Calculated properties

crystal & symmetry & system & theory & result \\
\hline
niobium(II) oxide & Pm-3m & In incorporated on the Nb sublattice (In_Nb), 1 in 12 & r2SCAN & density of states within about 0.4 eV of the Fermi level 0.322 states/eV per atom \\
Ba4Cu3Ag3 & P21/m & 2 + 2 superlattice & PBEsol & density of states within about 0.4 eV of the Fermi level 0.518 states/eV per atom \\
MgLa2Al7 & P-4m2 & Ga incorporated on the Al sublattice (Ga_Al) (site 1 of 5), 1 in 28 & HSE12s & density of states within about 0.4 eV of the Fermi level 0.398 states/eV per atom \\
Ti7AlO12 & P1 & - & r2SCAN & density of states within about 0.4 eV of the Fermi level 0.388 states/eV per atom; spin polarisation near the Fermi level 76.20 %; largest spin moment on one atom 0.943 μB \\
Zr2B & R3m & neutral Zr vacancy (V_Zr) (site 2 of 4), 24-atom cell & r2SCAN & density of states within about 0.4 eV of the Fermi level 0.777 states/eV per atom \\
CaAuZn2Sn & Fmm2 & - & N12 & density of states within about 0.4 eV of the Fermi level 0.417 states/eV per atom \\
LaPdSiGe & Amm2 & - & optB88-vdW & density of states within about 0.4 eV of the Fermi level 0.432 states/eV per atom \\
LaY3Hf3 & Amm2 & - & MS0 & density of states within about 0.4 eV of the Fermi level 1.380 states/eV per atom; energy of mixing from Y4Hf3 and La4Hf3 in the I4/mmm structure 3.346 meV/atom \\